First-principles data

Ba2TaN3(010) surface in C2/c, no. 15 | band alignment (HSE06, as a correction to r²SCAN+rVV10) | limiting barrier from rutile TiO2 by HSE06 -5.65 eV | barrier for holes from rutile TiO2 by HSE06 -5.65 eV | barrier for electrons from rutile TiO2 by HSE06 at the most stable face 5.23 eV